DFT results

## TiIr2O6 [P21/c]
r²SCAN results
conventional cell volume: 759.6 Å³
number of formula units Z: 8